Within OFR2, L12 Pt3Ge (No. 221) is found to have a unit-cell volume (Z = 1) of 60.25 Å³.
CdCl2 (No. 166) was studied in LDA, where its unit-cell volume (hexagonal axes, Z = 3) equals 209.4 Å³ and its volume per atom equals 23.26 Å³.
TiPtPd2Si4 (No. 6) was studied in PET-OMAD-S (machine-learned potential), where its unit-cell volume (Z = 1) equals 118.4 Å³.
HfZr2TiO8 (No. 21) was studied in GGA-PBEsol, where its unit-cell volume (24 atoms) equals 321.5 Å³.
Within EAM (force field), NiAl (P213) is found to have a unit-cell volume (Z = 4) of 114.0 Å³ and a volume per atom of 14.25 Å³.
Sr2SnTiO6 (No. 87) was studied in r²SCAN, where its unit-cell volume equals 251.5 Å³ and its number of atoms in the cell equals 20.
Cu2ClBr (Amm2) was studied in GGA-PBEsol, where its unit-cell volume equals 135.8 Å³ and its number of atoms in the cell equals 8.
YPd4In6 (No. 121) was studied in r²SCAN, where its unit-cell volume (Z = 2) equals 480.7 Å³.
Zn4SSe2Te (No. 121) was studied in PET-MAD-S 1.6+D3(BJ) (machine-learned potential), where its unit-cell volume equals 365.1 Å³ and its number of atoms in the cell equals 16.
Within r²SCAN, MgCu4Sb2 (P4/mmm) is found to have a unit-cell volume of 120.5 Å³ and a number of atoms in the cell of 7.
Bi2S2Se (R-3m) was studied in HSE06+D3(BJ), where its unit-cell volume (hexagonal axes) equals 384.6 Å³, its number of formula units Z equals 3 and its volume per atom equals 25.64 Å³.
Within HSE, Al4Ge3O12 (No. 62) is found to have a unit-cell volume (76 atoms) of 870.2 Å³.
Mg2Cd2SeS3 (No. 44) was studied in HSE, where its unit-cell volume equals 315.6 Å³, its number of atoms in the cell equals 16 and its volume per atom equals 19.73 Å³.
Within r²SCAN+D3(BJ), ZnCdAl3GaO8 (P-1) is found to have a unit-cell volume of 141.9 Å³ and a number of formula units Z of 1.
HfSnS4 (No. 65) was studied in PET-OMAD-S (machine-learned potential), where its unit-cell volume equals 269.1 Å³ and its number of formula units Z equals 2.
Within r²SCAN, W2Cr3B4 (P21/c) is found to have a unit-cell volume (Z = 2) of 171.2 Å³ and a volume per atom of 9.510 Å³.